Simulation summary

- MoGeSi (I4mm, tetragonal): DFT-HSE06 lowest optical phonon at the zone centre (negative if imaginary) 200.4 cm⁻¹
- AgMg$_{2}$GaTe$_{4}$ (I$\bar{4}$2m, tetragonal): r2SCAN+rVV10 net magnetic moment 0.00 μB/atom
- FeSiO$_{3}$ (Pbca, orthorhombic): LAK formation energy -2.37 eV/atom; vs experiment: formation enthalpy = -2390.4 kJ/mol for Fe2Si2O6 (ferrosilite, 298 K)
- Zr$_{6}$Fe$_{0.75}$Pt$_{0.25}$Sb$_{2}$ (P$\bar{6}$2m, hexagonal), random-alloy phase: DFT-r2SCAN volume 21.6 Å³/atom
- RbCmTe4 (P4/nbm): r2SCAN+rVV10 field gradient Vzz (Rb) -1.72 ×10²¹ V/m², field gradient's asymmetry (Rb) 0.00, quadrupole coupling size (Rb) 5.56 MHz, highest NQR line (Rb) 2.78 MHz, field gradient Vzz (Te) 72.1 ×10²¹ V/m², field gradient's asymmetry (Te) 0.19
- BaSm2PtO5 (P4/mbm), Pt on Ba's site: r2SCAN with HSE06 band edges unpaired electrons (charge +1) 1, unpaired electrons (charge -1) 1, unpaired electrons (charge -2) 0.00
- Cu2InGaSe4 (I-4): DFT-r2SCAN energy above hull 4 meV/atom, cohesive energy 3.46 eV/atom, density 5.62 g/cm³
- Li2YReN4 (C2): DFT-r2SCAN electrons per atom (filled shells, Y 4d) 1.4, band centre from the valence band top (filled shells, Y 4d) -2.36 eV, electrons per atom (filled shells, Re 5d) 4.2, band centre from the valence band top (filled shells, Re 5d) -4.14 eV, electrons per atom (filled shells, N 2p) 4.2, band centre from the valence band top (filled shells, N 2p) -2.14 eV
- GdSnN (P4/nmm), at 2 GPa: DFT-r2SCAN lowest optical phonon at the zone centre (negative if imaginary) 35.21 cm⁻¹
- EuPS$_{3}$ (P2$_{1}$/c, monoclinic): DFT-r2SCAN vibrational free energy (50 K) 44 meV/atom, vibrational free energy (100 K) 40 meV/atom, vibrational free energy (200 K) 23 meV/atom, vibrational free energy (298 K) -4 meV/atom, vibrational free energy (600 K) -126 meV/atom, vibrational free energy (1000 K) -346 meV/atom
- a-In$_{2}$O$_{3}$–SnO$_{2}$–Ga$_{2}$O$_{3}$ (84 mol% In$_{2}$O$_{3}$, 11.3 mol% SnO$_{2}$, 4.7 mol% Ga$_{2}$O$_{3}$): r2SCAN+rVV10 (remark: a learned potential made the glass) density 6.909 g/cm³, Young's modulus 112.977 GPa, mean coordination of the cations 5.668, mean bond length 2.153 Å, formation energy -1.799 eV/atom
- FePd5Au2 (I4/mmm), Os substituting for Fe, 1 in 4: DFT-PBEsol substitution energy 1.74 eV
- Rb$_{2}$SiCl$_{6}$ (Fm$\bar{3}$m, cubic): r2SCAN+rVV10 field gradient Vzz (Rb) 0.00 ×10²¹ V/m², field gradient Vzz (Si) 0.00 ×10²¹ V/m², field gradient Vzz (Cl) 18.5 ×10²¹ V/m², field gradient's asymmetry (Cl) 0.00, quadrupole coupling size (Cl) 36.4 MHz, highest NQR line (Cl) 18.2 MHz
- La$_{12}$Si$_{6}$Bi (Im$\bar{3}$, cubic): DFT-r2SCAN formation energy -0.65 eV/atom
- Pt2NiCuAl6 (P3m1), Ge substituting for Al (next to 3 Cu and 3 Pt), 1 in 24: r2SCAN+SOC density of states within about 0.4 eV of the Fermi level 0.202 states/eV per atom
- RbBaNbSe$_{4}$ (P2$_{1}$/m, monoclinic): r2SCAN+rVV10 mean Bader charge (Rb) 0.83 e, mean Bader charge (Ba) 1.47 e, mean Bader charge (Nb) 1.67 e, mean Bader charge (Se) -0.99 e
- HfRhAu2 (Pmmn): DFT-r2SCAN states at Fermi level with spin-orbit coupling 0.49 per eV per atom
- TaNb2Tc3 (P4/mmm): DFT-r2SCAN volume 16.0 Å³/atom
- RhAuCd$_{2}$In$_{2}$ (P4/mmm, tetragonal): DFT (LDA) density of states within about 0.4 eV of the Fermi level 0.469 states/eV per atom
- MnRuAs$_{2}$P$_{2}$ (P2, monoclinic), 2 + 2 superlattice: DFT-PBEsol formation energy -0.44 eV/atom
- AcMg$_{2}$Pt (Cmcm, orthorhombic): DFT-r2SCAN colour CIELAB (L*) 81, colour CIELAB (a*) -3, colour CIELAB (b*) 0.00, colour CIELAB (C*) 3
- Ca$_{3}$S$_{2}$BrCl (Cm, monoclinic): DD-RSH-CAM+SOC calculated smallest direct gap 5.734 eV
- Au$_{7}$In$_{2}$Ga$_{2}$ (C2/m, monoclinic): DFT-r2SCAN interband ε2 (3 eV) 7.9, interband ε2 (5 eV) 4.2
- ZrCoIrIn (F$\bar{4}$3m, cubic): r2SCAN + spin-orbit coupling magnetic anisotropy constant -2.35 MJ/m³, magnetic anisotropy energy -0.97 meV per magnetic atom